* Ag2CdP2S6 (C2/c): r²SCAN+rVV10 elastic stiffness constant C11 103 GPa, elastic stiffness constant C12 49.2 GPa, elastic stiffness constant C13 16.2 GPa, elastic stiffness constant C22 110 GPa, elastic stiffness constant C23 16.6 GPa, elastic stiffness constant C33 42.3 GPa
* Co4 P4 Ta5 (I4/m): DFT (r2SCAN) size of the spin moment per cobalt atom with spin-orbit interaction included 0.86 μ_B
* WAlO4 (C2/m), Ir substituting for W, 1 in 6: DFT (r2SCAN) net spin magnetization integrated over the cell 1 μ_B, largest atomic spin magnetic moment 0.466 μ_B
* La1 Rh1 Sn3 (P2/m): DFT (r2SCAN) N(E_F) including spin-orbit coupling 0.48 per eV per atom